r²SCAN+rVV10 run on La6MnBi2 (P-62m) finished: ΔE_hull = 24 meV/atom, cohesive energy (E_coh) = 4.37 eV per atom, Fermi-level density of states = 0.66 per eV per atom, bare Sommerfeld coefficient = 14.04 mJ/(mol K²), crystal density = 7.13 g/cc, formation enthalpy with spin-orbit coupling = -0.587 eV per atom